Calculated properties

Within r2SCAN, double perovskite LiLa2RuO6 is found to have a principal component of the electric field gradient at the lithium site of -0.042 ×10²¹ V/m², an asymmetry parameter of the electric field gradient at Li of 0.55, a Li quadrupolar coupling magnitude of 0.041 MHz, a highest ν_NQR(Li) of 0.022 MHz, a principal component of the electric field gradient at the lanthanum site of -10.2 ×10²¹ V/m² and an asymmetry parameter of the electric field gradient at La of 0.55.
Within r²SCAN+rVV10, C4H12AlF5N10 (Fdd2, no. 43) is found to have a principal component of the electric field gradient at the aluminum site of 1.52 ×10²¹ V/m², an asymmetry parameter of the electric field gradient at Al of 0.65, an Al quadrupolar coupling magnitude of 5.40 MHz and a highest ν_NQR(Al) of 1.51 MHz.
Within r2SCAN, PbCd2UO6 (R-3, no. 148) is found to have a principal component of the electric field gradient at the lead site of 9.68 ×10²¹ V/m², an asymmetry parameter of the electric field gradient at Pb of 0.00, a principal component of the electric field gradient at the cadmium site of 12.1 ×10²¹ V/m², an asymmetry parameter of the electric field gradient at Cd of 0.00, a principal component of the electric field gradient at the uranium site of -25.1 ×10²¹ V/m² and an asymmetry parameter of the electric field gradient at U of 0.00.
SrZr(PO4)2 (P-1, no. 2) was studied in r2SCAN, where its principal component of the electric field gradient at the strontium site equals -5.01 ×10²¹ V/m², its asymmetry parameter of the electric field gradient at Sr equals 0.72, its Sr quadrupolar coupling magnitude equals 36.9 MHz, its highest ν_NQR(Sr) equals 5.89 MHz, its principal component of the electric field gradient at the zirconium site equals -5.99 ×10²¹ V/m² and its asymmetry parameter of the electric field gradient at Zr equals 0.40.
Within r2SCAN, Sc4AsS2 (Cmcm, no. 63) is found to have a principal component of the electric field gradient at the arsenic site of 9.42 ×10²¹ V/m², an asymmetry parameter of the electric field gradient at As of 0.69, an As quadrupolar coupling magnitude of 70.9 MHz, a highest ν_NQR(As) of 38.2 MHz, a principal component of the electric field gradient at the sulfur site of -1.26 ×10²¹ V/m² and an asymmetry parameter of the electric field gradient at S of 0.37.
Ni5SnB (P4/mmm, no. 123) was studied in r2SCAN, where its principal component of the electric field gradient at the tin site equals 0.48 ×10²¹ V/m², its asymmetry parameter of the electric field gradient at Sn equals 0.00, its principal component of the electric field gradient at the boron site equals 0.26 ×10²¹ V/m², its asymmetry parameter of the electric field gradient at B equals 0.00, its B quadrupolar coupling magnitude equals 0.252 MHz and its highest ν_NQR(B) equals 0.126 MHz.
Ag2HgSiSe2S2 (C2) was studied in r2SCAN, where its principal component of the electric field gradient at the sulfur site equals 9.76 ×10²¹ V/m², its asymmetry parameter of the electric field gradient at S equals 0.73, its S quadrupolar coupling magnitude equals 16.4 MHz and its highest ν_NQR(S) equals 8.89 MHz.
Within r²SCAN+U, BaCoPaO5 (C2/c, no. 15) is found to have a principal component of the electric field gradient at the barium site of 19.9 ×10²¹ V/m², an asymmetry parameter of the electric field gradient at Ba of 0.44, a Ba quadrupolar coupling magnitude of 114 MHz, a highest ν_NQR(Ba) of 58.8 MHz, a principal component of the electric field gradient at the cobalt site of 15.6 ×10²¹ V/m² and an asymmetry parameter of the electric field gradient at Co of 0.58.
Sc2RhSi3 (P6_3/mmc, no. 194) was studied in r2SCAN, where its principal component of the electric field gradient at the rhodium site equals 4.80 ×10²¹ V/m², its asymmetry parameter of the electric field gradient at Rh equals 0.00, its principal component of the electric field gradient at the silicon site equals -2.28 ×10²¹ V/m² and its asymmetry parameter of the electric field gradient at Si equals 0.17.
PaCo2Ni (P4/mmm, no. 123) was studied in r2SCAN, where its principal component of the electric field gradient at the cobalt site equals -3.18 ×10²¹ V/m², its asymmetry parameter of the electric field gradient at Co equals 0.60, its Co quadrupolar coupling magnitude equals 32.3 MHz, its highest ν_NQR(Co) equals 6.66 MHz, its principal component of the electric field gradient at the nickel site equals -4.73 ×10²¹ V/m² and its asymmetry parameter of the electric field gradient at Ni equals 0.00.
Within r²SCAN+rVV10, CuP4Se3I (Cmce, no. 64) is found to have a principal component of the electric field gradient at the copper site of -0.98 ×10²¹ V/m², an asymmetry parameter of the electric field gradient at Cu of 0.98, a Cu quadrupolar coupling magnitude of 5.20 MHz, a highest ν_NQR(Cu) of 2.99 MHz, a principal component of the electric field gradient at the iodine site of 22.3 ×10²¹ V/m² and an asymmetry parameter of the electric field gradient at I of 0.83.
LiZrP (I4/mmm, no. 139) was studied in r2SCAN, where its principal component of the electric field gradient at the lithium site equals -0.11 ×10²¹ V/m², its asymmetry parameter of the electric field gradient at Li equals 0.96, its Li quadrupolar coupling magnitude equals 0.105 MHz, its highest ν_NQR(Li) equals 0.060 MHz, its principal component of the electric field gradient at the zirconium site equals 1.53 ×10²¹ V/m² and its asymmetry parameter of the electric field gradient at Zr equals 0.00.
UCo4B (P6/mmm, no. 191) was studied in r2SCAN, where its principal component of the electric field gradient at the boron site equals -0.48 ×10²¹ V/m², its asymmetry parameter of the electric field gradient at B equals 0.00, its B quadrupolar coupling magnitude equals 0.473 MHz and its highest ν_NQR(B) equals 0.237 MHz.
CsCoRhF6 (Imma, no. 74) was studied in r²SCAN+U, where its principal component of the electric field gradient at the cesium site equals 0.94 ×10²¹ V/m², its asymmetry parameter of the electric field gradient at Cs equals 0.32, its Cs quadrupolar coupling magnitude equals 0.078 MHz, its highest ν_NQR(Cs) equals 0.017 MHz, its principal component of the electric field gradient at the cobalt site equals 9.67 ×10²¹ V/m² and its asymmetry parameter of the electric field gradient at Co equals 0.20.
Within r²SCAN+rVV10, CuScSb2S5 (Cmc2_1, no. 36) is found to have a principal component of the electric field gradient at the copper site of -1.25 ×10²¹ V/m², an asymmetry parameter of the electric field gradient at Cu of 0.82, a Cu quadrupolar coupling magnitude of 6.67 MHz, a highest ν_NQR(Cu) of 3.69 MHz, a principal component of the electric field gradient at the scandium site of -0.76 ×10²¹ V/m² and an asymmetry parameter of the electric field gradient at Sc of 0.51.
Within r2SCAN, BaNi2Bi2 (C2/m, no. 12) is found to have a principal component of the electric field gradient at the barium site of -6.96 ×10²¹ V/m², an asymmetry parameter of the electric field gradient at Ba of 0.31, a Ba quadrupolar coupling magnitude of 39.7 MHz, a highest ν_NQR(Ba) of 20.2 MHz, a principal component of the electric field gradient at the nickel site of -1.60 ×10²¹ V/m² and an asymmetry parameter of the electric field gradient at Ni of 0.97.
Within r²SCAN+rVV10, C12H12CaN2O8 (P21/c) is found to have a principal component of the electric field gradient at the calcium site of 1.58 ×10²¹ V/m², an asymmetry parameter of the electric field gradient at Ca of 0.51, a Ca quadrupolar coupling magnitude of 1.56 MHz, a highest ν_NQR(Ca) of 0.325 MHz, a principal component of the electric field gradient at the nitrogen site of 4.18 ×10²¹ V/m² and an asymmetry parameter of the electric field gradient at N of 0.10.
Within r²SCAN+rVV10, Sr4RhCuZn2 (P-6m2, no. 187) is found to have a principal component of the electric field gradient at the rhodium site of 3.96 ×10²¹ V/m², an asymmetry parameter of the electric field gradient at Rh of 0.00, a principal component of the electric field gradient at the copper site of 3.57 ×10²¹ V/m², an asymmetry parameter of the electric field gradient at Cu of 0.00, a Cu quadrupolar coupling magnitude of 19.0 MHz and a highest ν_NQR(Cu) of 9.48 MHz.
V4AuZnC2 (P-6m2, no. 187) was studied in r2SCAN, where its principal component of the electric field gradient at the zinc site equals -7.43 ×10²¹ V/m², its asymmetry parameter of the electric field gradient at Zn equals 0.00, its Zn quadrupolar coupling magnitude equals 21.9 MHz, its highest ν_NQR(Zn) equals 6.58 MHz and its asymmetry parameter of the electric field gradient at C equals 0.00.
Hf3Zr3AlSb2 (P-62m, no. 189) was studied in r2SCAN, where its principal component of the electric field gradient at the hafnium site equals -18.7 ×10²¹ V/m², its asymmetry parameter of the electric field gradient at Hf equals 0.56, its Hf quadrupolar coupling magnitude equals 1526 MHz, its highest ν_NQR(Hf) equals 316 MHz, its principal component of the electric field gradient at the zirconium site equals -1.91 ×10²¹ V/m² and its asymmetry parameter of the electric field gradient at Zr equals 0.12.
Within r2SCAN, ZnGaPS (R3m) is found to have a principal component of the electric field gradient at the zinc site of -3.59 ×10²¹ V/m², an asymmetry parameter of the electric field gradient at Zn of 0.00, a Zn quadrupolar coupling magnitude of 10.6 MHz, a highest ν_NQR(Zn) of 3.18 MHz, a principal component of the electric field gradient at the gallium site of 6.48 ×10²¹ V/m² and an asymmetry parameter of the electric field gradient at Ga of 0.00.
Within r2SCAN, YAg2InO4 (P-3m1, no. 164) is found to have a principal component of the electric field gradient at the silver site of -20.2 ×10²¹ V/m², an asymmetry parameter of the electric field gradient at Ag of 0.00, a principal component of the electric field gradient at the yttrium site of 8.76 ×10²¹ V/m², an asymmetry parameter of the electric field gradient at Y of 0.00, a principal component of the electric field gradient at the indium site of 9.79 ×10²¹ V/m² and an asymmetry parameter of the electric field gradient at In of 0.00.
Within r2SCAN, AlSiO3 (P-31m, no. 162) is found to have a principal component of the electric field gradient at the oxygen site of 7.33 ×10²¹ V/m², an asymmetry parameter of the electric field gradient at O of 0.72, an O quadrupolar coupling magnitude of 4.54 MHz and a highest ν_NQR(O) of 1.26 MHz.
Mg5Rh4Cu (P4/mmm, no. 123) was studied in r2SCAN, where its principal component of the electric field gradient at the copper site equals -3.52 ×10²¹ V/m², its asymmetry parameter of the electric field gradient at Cu equals 0.00, its Cu quadrupolar coupling magnitude equals 18.7 MHz and its highest ν_NQR(Cu) equals 9.36 MHz.
KNa5Bi2 (P3m1) was studied in r²SCAN+rVV10, where its principal component of the electric field gradient at the potassium site equals -0.94 ×10²¹ V/m², its asymmetry parameter of the electric field gradient at K equals 0.00, its K quadrupolar coupling magnitude equals 1.37 MHz and its highest ν_NQR(K) equals 0.683 MHz.
Within r2SCAN, Li2MgRhO4 (P2/m, no. 10) is found to have a principal component of the electric field gradient at the magnesium site of -0.51 ×10²¹ V/m², an asymmetry parameter of the electric field gradient at Mg of 0.93, a Mg quadrupolar coupling magnitude of 2.45 MHz, a highest ν_NQR(Mg) of 0.655 MHz, a principal component of the electric field gradient at the rhodium site of -1.76 ×10²¹ V/m² and an asymmetry parameter of the electric field gradient at Rh of 0.55.
Within r2SCAN, RbK2Pb2F7 (C2/m, no. 12) is found to have a principal component of the electric field gradient at the rubidium site of -6.39 ×10²¹ V/m², an asymmetry parameter of the electric field gradient at Rb of 0.18, a Rb quadrupolar coupling magnitude of 20.6 MHz, a highest ν_NQR(Rb) of 10.4 MHz, a principal component of the electric field gradient at the potassium site of -3.47 ×10²¹ V/m² and an asymmetry parameter of the electric field gradient at K of 0.49.
Within r2SCAN, IrAuSn2 (P-3m1) is found to have a principal component of the electric field gradient at the tin site of 10.5 ×10²¹ V/m² and an asymmetry parameter of the electric field gradient at Sn of 0.00.
Within r2SCAN, NbCoNiPt (Pmmm, no. 47) is found to have a principal component of the electric field gradient at the niobium site of 1.59 ×10²¹ V/m², an asymmetry parameter of the electric field gradient at Nb of 0.66, a Nb quadrupolar coupling magnitude of 12.3 MHz, a highest ν_NQR(Nb) of 1.98 MHz and a principal component of the electric field gradient at the cobalt site of 2.27 ×10²¹ V/m².
SrInAl (Ima2, no. 46) was studied in r2SCAN, where its principal component of the electric field gradient at the strontium site equals 2.29 ×10²¹ V/m², its asymmetry parameter of the electric field gradient at Sr equals 0.17, its Sr quadrupolar coupling magnitude equals 16.9 MHz, its highest ν_NQR(Sr) equals 2.81 MHz, its principal component of the electric field gradient at the indium site equals -2.40 ×10²¹ V/m² and its asymmetry parameter of the electric field gradient at In equals 0.34.
Ca3Au9Sb2 (Immm, no. 71) was studied in r2SCAN, where its principal component of the electric field gradient at the antimony site equals 14.4 ×10²¹ V/m², its asymmetry parameter of the electric field gradient at Sb equals 0.90, its Sb quadrupolar coupling magnitude equals 188 MHz and its highest ν_NQR(Sb) equals 50.6 MHz.
YRuGa2 (P2_1/m, no. 11) was studied in r2SCAN, where its principal component of the electric field gradient at the yttrium site equals -5.15 ×10²¹ V/m², its asymmetry parameter of the electric field gradient at Y equals 0.49, its principal component of the electric field gradient at the ruthenium site equals -5.58 ×10²¹ V/m², its asymmetry parameter of the electric field gradient at Ru equals 0.68, its Ru quadrupolar coupling magnitude equals 62.0 MHz and its highest ν_NQR(Ru) equals 17.3 MHz.